First-principles data

| Crystal | Space group | Method | Result |
|---|---|---|---|
| Ti3SiC | Cmcm, orthorhombic | r2SCAN | cell volume (20 atoms) 270.3 Å³; volume per atom 13.51 Å³ |
| Te2MoO9 | Cmmm, orthorhombic | PBE | unit-cell volume 359.0 Å³; number of formula units Z 2; volume per atom 14.96 Å³ |
| FeCo4Ni4 | I4/mmm, tetragonal | r2SCAN | cell volume 194.0 Å³; number of formula units Z 2 |
| SnAs2 | Pnma, orthorhombic | r2SCAN | unit cell volume 323.3 Å³; number of atoms in the cell 12 |
| Hf4Zr6Cr3Ge | P63/mmc, hexagonal | PBE | conventional cell volume 566.4 Å³; number of formula units Z 2; volume per atom 20.23 Å³ |
| TiTa3Nb2N6 | R32, rhombohedral | r2SCAN+SOC | cell volume V (hexagonal axes) 375.5 Å³; number of formula units Z 3 |
| KLiMgTe2 | I-4m2 | r2SCAN | unit cell volume 311.4 Å³; number of formula units Z 2 |
| SrRhHgGa2 | P4/mmm, tetragonal | SevenNet-0 (machine-learned potential) | conventional cell volume (5 atoms) 126.3 Å³ |
| DyHg6 | P4/mmm, tetragonal | r2SCAN | cell volume V (Z = 1) 173.6 Å³ |
| ZrTiS4 | P4/nbm, tetragonal | MACE-MPA-0+D3(BJ) (machine-learned potential) | volume of the conventional unit cell 229.1 Å³; number of formula units Z 2 |
| LaAlSi | I41md, tetragonal | PBEsol | unit cell volume 266.5 Å³; number of atoms in the cell 12 |
| ZrS3 | P21/m | MACE-MPA-0+D3(BJ) (machine-learned potential) | unit cell volume (Z = 2) 165.9 Å³ |